First-principles data

C10H14O4 [C2, monoclinic] | hybrid DFT (HSE06) | theoretical least direct gap: 7.58 eV | theoretical band gap with spin-orbit coupling: 7.58 eV
BiCoY6Sb [P-6, hexagonal] | DFT (r2SCAN) | density: 6.220 g/cm³ | mean distance to the nearest neighbour: 3.059 Å | lattice constant a: 8.313 Å | lattice constant c: 4.118 Å | mean distance from Bi to its 9 nearest neighbours: 3.299 Å | mean distance from Sb to its 9 nearest neighbours: 3.245 Å
Ni2TcB2 [Pmmm, orthorhombic] | DFT (r2SCAN) | density: 8.65 g/cm³ | energy above competing phases: 41 meV/atom | cohesive energy: 5.89 eV/atom | states at Fermi level: 0.44 per eV per atom
Al2InN3 [I-4m2, tetragonal] | PET-OMat-S (machine-learned potential) | mean lattice thermal conductivity at 300 K: 83.31 W/(m K) | lattice thermal conductivity across the c axis at 300 K: 101.6 W/(m K) | mean lattice thermal conductivity at 300 K with a single isotope of each element: 83.81 W/(m K)
melt-quenched amorphous Sn0.31Zn0.3Si0.24Ga0.15Ox | r2SCAN+rVV10 (remark: a learned potential made the glass) | electronic dielectric constant: 3.48 | static dielectric constant: 11.0
PtPdSb [Pnma, orthorhombic] | DFT (r2SCAN) | states at the Fermi level per eV per atom of its element (Pd 4d): 0.33 | states at the Fermi level per eV per atom of its element (Pt 5d): 0.34 | states at the Fermi level per eV per atom of its element (Sb 5s): 0.083 | states at the Fermi level per eV per atom of its element (Sb 5p): 0.48
RhRu3LaAs12 [R-3, rhombohedral] | DFT (r2SCAN) | magnetic moment: 0.00 μB per atom
SnCr2TeO8 [Cmmm, orthorhombic], (010)-oriented surface, terminated by 2 O over Cr2SnTeO4 | r2SCAN+U | outer atoms move out from slab middle (O): 0.03 Å
MoGa [Pm-3m] | rSCAN (remark: doubtful: it includes the strain energy of another functional's geometry) | energy relative to the I41/amd structure: 71.58 meV/atom
TaNiGa [F-43m], +2% biaxial strain in the (001) plane, other dimensions held | optB88-vdW | energy relative to the unstrained cell: 14.32 meV/atom | mean in-plane stress, positive in tension: 7.012 GPa
Sn4Mn [Im-3m, cubic] | hybrid DFT (HSE06) | bulk modulus: 50 GPa
InSe2 [C2/m, monoclinic] | HSE06 + spin-orbit coupling | undoped Seebeck coefficient (600 K): -312 μV/K | undoped Seebeck coefficient (900 K): -197 μV/K
Zn3CdO2S2 [C2], +1% biaxial strain in the (001) plane | hybrid DFT (HSE06) | volume: 16.7 Å³ per atom
AgRuF7 [P21/c] | r2SCAN+rVV10 and HSE06 | strongest infrared line: 531 cm-1 | strongest infrared line's intensity: 536 km/mol | total infrared intensity: 2822 km/mol | highest polar longitudinal frequency: 729 cm-1
WFeCa2O6 [P-1, triclinic] | r2SCAN+U | electron mass (along a): 0.85 m_e | electron mass (at 3° from c): 17 m_e | electron mass (at 2° from the normal to the ac plane): 29 m_e
CdMg2SeS2 [Cmc21, orthorhombic] | r2SCAN+rVV10 | rms displacement along one axis at 0 K (Mg): 0.060 Å | rms displacement along one axis at 0 K (Cd): 0.047 Å | rms displacement along one axis at 0 K (Se): 0.046 Å | rms displacement along one axis at 0 K (S): 0.054 Å